DFT results

r2SCAN gives the 119Sn Mössbauer resonance in Y$_2$CuAuSn$_2$ (space group Pm) a mean isomer shift against CaSnO3 or SnO2 of 1.70 mm/s.
r2SCAN gives the 119Sn Mössbauer resonance in Sr$_2$Pd$_3$Sn$_4$Bi (space group P$\bar{4}$m2) a mean isomer shift against CaSnO3 or SnO2 of 2.02 mm/s.
r2SCAN gives the 119Sn Mössbauer spectrum of LaTaPt2Sn2 (space group Pmn21) a mean isomer shift against CaSnO3 or SnO2 of 1.66 mm/s.
r2SCAN gives the 119Sn Mössbauer spectrum of Cu3Sn4 (space group R-3m) a mean isomer shift against CaSnO3 or SnO2 of 2.26 mm/s.